First-principles data

Task: estimate the a dielectric-dependent hybrid with spin–orbit coupling result for β-Al1.5In0.5O3/β-Al0.75In0.5Ga0.75O3 on β-Ga2O3(001).
Answer: ΔE_c (β-Al0.75In0.5Ga0.75O3 relative to β-Al1.5In0.5O3) -0.732 eV, computed E_g(β-Al1.5In0.5O3) 6.107 eV and computed E_g(β-Al0.75In0.5Ga0.75O3) 4.990 eV

Q: What does HSE06 with spin–orbit coupling give for Al0.9375Ga0.0625As0.8125P0.1875/In0.25Ga0.75As0.5P0.5 on GaAs(001)?
A: The ΔE_c (In0.25Ga0.75As0.5P0.5 relative to Al0.9375Ga0.0625As0.8125P0.1875) is -0.010 eV, the ΔE_v (Al0.9375Ga0.0625As0.8125P0.1875 relative to In0.25Ga0.75As0.5P0.5) is -0.390 eV, the computed E_g(Al0.9375Ga0.0625As0.8125P0.1875) is 1.956 eV and the computed E_g(In0.25Ga0.75As0.5P0.5) is 1.556 eV.

Task: estimate the HSE06 with spin–orbit coupling result for In0.4375Ga0.5625As0.5625P0.4375/AlAs0.75P0.25 on GaAs(001).
Answer: ΔE_c (AlAs0.75P0.25 relative to In0.4375Ga0.5625As0.5625P0.4375) 0.0981 eV, ΔE_v (In0.4375Ga0.5625As0.5625P0.4375 relative to AlAs0.75P0.25) 0.561 eV, computed E_g(In0.4375Ga0.5625As0.5625P0.4375) 1.28 eV and computed E_g(AlAs0.75P0.25) 1.94 eV

Task: estimate the HSE06 with spin–orbit coupling result for the Hg0.625Mg0.375S–CdS0.25Se0.75 heterointerface, coherently strained to (110)-oriented InP.
Answer: ΔE_c (CdS0.25Se0.75 relative to Hg0.625Mg0.375S) 0.323 eV, ΔE_v (Hg0.625Mg0.375S relative to CdS0.25Se0.75) -0.349 eV, computed E_g(Hg0.625Mg0.375S) 1.495 eV and computed E_g(CdS0.25Se0.75) 1.469 eV

Q: What does HSE06 with spin–orbit coupling give for the In0.5625Ga0.4375As0.0625P0.9375–GaAs heterointerface, coherently strained to (001)-oriented GaAs?
A: The ΔE_c (GaAs relative to In0.5625Ga0.4375As0.0625P0.9375) is -0.070 eV, the ΔE_v (In0.5625Ga0.4375As0.0625P0.9375 relative to GaAs) is -0.392 eV, the computed E_g(In0.5625Ga0.4375As0.0625P0.9375) is 1.766 eV and the computed E_g(GaAs) is 1.304 eV.

Task: estimate the HSE06 with spin–orbit coupling result for the Al0.0625Ga0.9375As0.375P0.625–In0.0625Al0.9375As0.125P0.875 heterointerface, coherently strained to (001)-oriented GaAs.
Answer: ΔE_c (In0.0625Al0.9375As0.125P0.875 relative to Al0.0625Ga0.9375As0.375P0.625) -0.409 eV, ΔE_v (Al0.0625Ga0.9375As0.375P0.625 relative to In0.0625Al0.9375As0.125P0.875) 0.621 eV, computed E_g(Al0.0625Ga0.9375As0.375P0.625) 1.71 eV and computed E_g(In0.0625Al0.9375As0.125P0.875) 1.92 eV

Task: estimate the HSE06 with spin–orbit coupling result for the ZnSe0.9375Te0.0625–Hg0.3125Zn0.6875Se heterointerface, coherently strained to (001)-oriented ZnSe0.9375Te0.0625.
Answer: ΔE_c (Hg0.3125Zn0.6875Se relative to ZnSe0.9375Te0.0625) -0.759 eV, ΔE_v (ZnSe0.9375Te0.0625 relative to Hg0.3125Zn0.6875Se) -0.155 eV, computed E_g(ZnSe0.9375Te0.0625) 2.180 eV and computed E_g(Hg0.3125Zn0.6875Se) 1.266 eV

Q: What does HSE06 with spin–orbit coupling give for the GaAs–In0.3125Al0.6875As0.0625P0.9375 heterointerface, coherently strained to (110)-oriented GaAs?
A: The ΔE_c (In0.3125Al0.6875As0.0625P0.9375 relative to GaAs) is 0.064 eV, the ΔE_v (GaAs relative to In0.3125Al0.6875As0.0625P0.9375) is 0.782 eV, the computed E_g(GaAs) is 1.304 eV and the computed E_g(In0.3125Al0.6875As0.0625P0.9375) is 2.150 eV.